Compound; Symmetry; Functional; DOS at the Fermi level (SOC included) [per eV per atom]
CoIr5Ga4; No. 123; r2SCAN; 0.26